When CoCuBi (space group F-43m) is calculated with DFT-PBEsol, the volume of the conventional unit cell is 216.9 Å³, the number of atoms in the cell is 12 and the volume per atom is 18.07 Å³.

When tetragonal InAcOSe$_{2}$ (space group P4/nmm, no. 129) is calculated with hybrid DFT (HSE06), the volume of the conventional unit cell (Z = 2) is 242.8 Å³.

We ran DFT (r2SCAN) on orthorhombic NiZrSi$_{2}$ (space group Cmcm, no. 63) and found that its volume of the conventional unit cell (Z = 4) is 232.5 Å³.

When monoclinic NbTaCa$_{4}$P$_{6}$ (space group C2, no. 5) is calculated with optB88-vdW, the volume of the conventional unit cell is 623.7 Å³ and the number of atoms in the cell is 24.